Computed values

Ga3AsTeSe2 (Cm); r2SCAN+rVV10; isochoric heat capacity (50 K) 60.9 J/(mol K); isochoric heat capacity (100 K) 114.8 J/(mol K); isochoric heat capacity (200 K) 154.0 J/(mol K); isochoric heat capacity (298 K) 164.5 J/(mol K); isochoric heat capacity (600 K) 172.2 J/(mol K); isochoric heat capacity (1000 K) 173.6 J/(mol K)
Ti2GeSi3 (C2221); DFT (r2SCAN); isochoric heat capacity (50 K) 13.8 J/(mol K); isochoric heat capacity (100 K) 59.4 J/(mol K); isochoric heat capacity (200 K) 112.8 J/(mol K); isochoric heat capacity (298 K) 130.8 J/(mol K); isochoric heat capacity (600 K) 144.6 J/(mol K); isochoric heat capacity (1000 K) 147.6 J/(mol K)
Y2VO5 (C2/c); r2SCAN+U; isochoric heat capacity (50 K) 24.0 J/(mol K); isochoric heat capacity (100 K) 68.0 J/(mol K); isochoric heat capacity (200 K) 126.4 J/(mol K); isochoric heat capacity (298 K) 155.2 J/(mol K); isochoric heat capacity (600 K) 185.6 J/(mol K); isochoric heat capacity (1000 K) 194.4 J/(mol K)
Mg₃MnTe₄ (P4̄m2); r2SCAN+rVV10; isochoric heat capacity (50 K) 78.4 J/(mol K); isochoric heat capacity (100 K) 132.8 J/(mol K); isochoric heat capacity (200 K) 176.0 J/(mol K); isochoric heat capacity (298 K) 188.0 J/(mol K); isochoric heat capacity (600 K) 196.8 J/(mol K); isochoric heat capacity (1000 K) 198.4 J/(mol K)
C₄H₇ON (P1̄); r2SCAN+rVV10; isochoric heat capacity (50 K) 25 J/(mol K); isochoric heat capacity (100 K) 48 J/(mol K); isochoric heat capacity (200 K) 74 J/(mol K); isochoric heat capacity (298 K) 103 J/(mol K); isochoric heat capacity (600 K) 183 J/(mol K); isochoric heat capacity (1000 K) 240 J/(mol K)
BaGa(BO₃)F₂ (P6₃/m); DFT (r2SCAN); isochoric heat capacity (50 K) 31.2 J/(mol K); isochoric heat capacity (100 K) 70.4 J/(mol K); isochoric heat capacity (200 K) 118.4 J/(mol K); isochoric heat capacity (298 K) 144.0 J/(mol K); isochoric heat capacity (600 K) 177.6 J/(mol K); isochoric heat capacity (1000 K) 190.4 J/(mol K)
Zn₂GeSiP₄ (I4̄); DFT (r2SCAN); isochoric heat capacity (50 K) 33.6 J/(mol K); isochoric heat capacity (100 K) 82.4 J/(mol K); isochoric heat capacity (200 K) 144.8 J/(mol K); isochoric heat capacity (298 K) 170.4 J/(mol K); isochoric heat capacity (600 K) 191.2 J/(mol K); isochoric heat capacity (1000 K) 196.8 J/(mol K)
FrOs2O6 (Fd-3m); DFT (r2SCAN); isochoric heat capacity (50 K) 42.3 J/(mol K); isochoric heat capacity (100 K) 83.7 J/(mol K); isochoric heat capacity (200 K) 144.0 J/(mol K); isochoric heat capacity (298 K) 176.4 J/(mol K); isochoric heat capacity (600 K) 209.7 J/(mol K); isochoric heat capacity (1000 K) 218.7 J/(mol K)
Mg₄P₆N₁₂Se (I4̄3m); DFT (r2SCAN); isochoric heat capacity (50 K) 28 J/(mol K); isochoric heat capacity (100 K) 101 J/(mol K); isochoric heat capacity (200 K) 239 J/(mol K); isochoric heat capacity (298 K) 336 J/(mol K); isochoric heat capacity (600 K) 481 J/(mol K); isochoric heat capacity (1000 K) 536 J/(mol K)
EuZrS₃ (Pnma); DFT (r2SCAN); isochoric heat capacity (50 K) 35.5 J/(mol K); isochoric heat capacity (100 K) 74.5 J/(mol K); isochoric heat capacity (200 K) 106.0 J/(mol K); isochoric heat capacity (298 K) 115.5 J/(mol K); isochoric heat capacity (600 K) 122.5 J/(mol K); isochoric heat capacity (1000 K) 124.0 J/(mol K)
Ca3Sc2(SeO3)6 (R-3c); DFT (r2SCAN); isochoric heat capacity (50 K) 104 J/(mol K); isochoric heat capacity (100 K) 261 J/(mol K); isochoric heat capacity (200 K) 450 J/(mol K); isochoric heat capacity (298 K) 551 J/(mol K); isochoric heat capacity (600 K) 667 J/(mol K); isochoric heat capacity (1000 K) 702 J/(mol K)
Ca₂InRhO₆ (P2₁/c); DFT (r2SCAN); isochoric heat capacity (50 K) 27 J/(mol K); isochoric heat capacity (100 K) 83 J/(mol K); isochoric heat capacity (200 K) 162 J/(mol K); isochoric heat capacity (298 K) 200 J/(mol K); isochoric heat capacity (600 K) 235 J/(mol K); isochoric heat capacity (1000 K) 244 J/(mol K)